Simulation summary

Formula  Space group  Case  experimental value  Method  Remark  Result
Ba2PbCeO6  R-3  -  -  r2SCAN meta-GGA  -  energy above hull 0.0 meV/atom; cohesive energy 5.49 eV/atom; density 7.25 g/cm³; formation energy with spin-orbit coupling -2.674 eV/atom
TiNbC2  R-3m, No. 166  (10-14) slab  -  r2SCAN meta-GGA  -  adsorption energy of H by r2SCAN 0.04 eV; adsorption energy of N by r2SCAN 0.15 eV; adsorption energy of H less that of N by r2SCAN -0.103 eV
γ-TeO2  P212121  +2% uniaxial strain along [001]  unstrained TeO2 (phase not stated): refractive index = 2.35 (visible)  HSE06+BSE  -  binding energy of the lowest direct exciton 0.524 eV; energy of the lowest bright exciton 4.063 eV; onset of strong absorption (10 per μm) 3.887 eV; reflectance at 589 nm 16.05 %; refractive index at 589 nm 2.337
SrMg3SiN4  I41/a, No. 88  -  -  r2SCAN meta-GGA  -  mean Bader charge (Sr) 1.48 e; mean Bader charge (Mg) 1.68 e; mean Bader charge (Si) 3.11 e; mean Bader charge (N) -2.41 e
Sr2MgAs2  Cmc21, No. 36  selenium on the arsenic site, 4a position (0, 0.44, 0.8), optimal growth conditions for forming this defect  -  r2SCAN+rVV10 with HSE06 band edges  further charges may be stable  formation energy with Fermi level at valence band top (charge +1) -0.54 eV; formation energy with Fermi level at valence band top (charge 0) 1.28 eV
silicon(IV) oxide  C2/m, No. 12  -  SiO2 (alpha quartz, P3121): formation enthalpy = -910.7 kJ/mol (single crystal, 298.15 K)  r2SCAN+D3(BJ)-ATM  doubtful: it includes the strain energy of another functional's geometry  formation energy -3.00 eV/atom
MnTi2Te4  C2/m, No. 12  -  -  r2SCAN meta-GGA  -  magnetisation 0.19 T; spin polarisation at Fermi level -55 %
elemental fluorine  Fmmm, No. 69  pressure: 2 GPa  -  rVV10  without LO-TO splitting  highest zone-center phonon 882 cm-1
SrTa2O3(PO4)2  R-3m, No. 166  free holes  -  HSE06+SOC  -  Seebeck coefficient at 300 K (doping 1e+18 per cm³) 746 μV/K; Seebeck coefficient at 300 K (doping 1e+19 per cm³) 548 μV/K; Seebeck coefficient at 300 K (doping 1e+20 per cm³) 350 μV/K; Seebeck coefficient at 300 K (doping 1e+21 per cm³) 152 μV/K
RaMg2As2  P-3m1, No. 164  -  -  r2SCAN+rVV10 shifted to the HSE06 gap  -  computed onset above band gap 0.23 eV; onset of direct absorption at 10 per μm 2.26 eV; direct absorption at 589 nm 2.4 per μm; efficiency of an ideal solar cell 0.5 μm thick by direct absorption 20.8 %
V2O3(OH)2  C2/m, No. 12  (001) slab, top layer H, then O  -  r2SCAN+U+rVV10  -  outer atoms move out from slab middle (H) -0.15 Å
Cu2GeTeSe2  Imm2  -  -  r2SCAN meta-GGA  -  formation energy -0.23 eV/atom